Computed values

- Bi$_2$In$_2$Sr (P6$_3$/mmc, No. 194): GGA-PBEsol total spin moment per formula unit 0.00 μB